[DFT (r2SCAN)] AuVO4 [C2/c, no. 15], neutral O monovacancy (v_O): change in net magnetic moment per vacancy = 0.00 μ_B
[DFT (r2SCAN)] Pd2GaO6 [P42/mnm], neutral O vacancy: change in net magnetic moment per vacancy = 0.14 μ_B
[DFT (r2SCAN)] Sc2BAs3O12 [P63/m, no. 176], neutral O monovacancy (V_O): change in net magnetic moment per vacancy = 0.00 μ_B
[DFT (r2SCAN)] YAuAl [Pnma, no. 62], neutral Al monovacancy (V_Al): change in net magnetic moment per vacancy = 0.00 μ_B
[DFT (r2SCAN)] TiNi2Pt [Cmcm, no. 63], neutral Ni monovacancy (V_Ni): change in net magnetic moment per vacancy = 0.00 μ_B
[DFT (r2SCAN)] CdIr2O6 [P-31m, no. 162], neutral O monovacancy (V_O): change in net magnetic moment per vacancy = 0.00 μ_B
[DFT (r2SCAN)] Ca5Pt2 [C2/c], neutral Pt vacancy: change in net magnetic moment per vacancy = 0.00 μ_B
[DFT (r2SCAN)] Ti3VO6 [Cc, no. 9], neutral O monovacancy (v_O): change in net magnetic moment per vacancy = 2 μ_B
[DFT (r2SCAN)] calcium magnesium nitride (CaMg2N2) [P-3m1, no. 164], neutral N monovacancy (V_N): change in net magnetic moment per vacancy = 1 μ_B
[r²SCAN+U] pyroxene SrMnGe2O6, neutral O monovacancy (V_O): change in net magnetic moment per vacancy = 0.00 μ_B
[DFT (r2SCAN)] K2Cd2O3 [P21/c, no. 14], neutral Cd monovacancy (V_Cd): change in net magnetic moment per vacancy = 0.00 μ_B
[DFT (r2SCAN)] Sc3ZnN [Pm-3m, no. 221], neutral N monovacancy (V_N): change in net magnetic moment per vacancy = 0.00 μ_B
[DFT (r2SCAN)] Sr6ScGa(BO3)6 [R-3, no. 148], neutral O monovacancy (V_O): change in net magnetic moment per vacancy = 0.00 μ_B
[r²SCANh] tetragonal barium molybdate, neutral O monovacancy (V_O): change in net magnetic moment per vacancy = 0.00 μ_B
[r²SCAN+rVV10] AlGeSe3 [P-31m, no. 162], neutral Se monovacancy (V_Se): change in net magnetic moment per vacancy = 0.00 μ_B
[HSE06+D3] tungsten diselenide (WSe2) [P63/mmc, no. 194], neutral Se monovacancy (V_Se): change in net magnetic moment per vacancy = 0.00 μ_B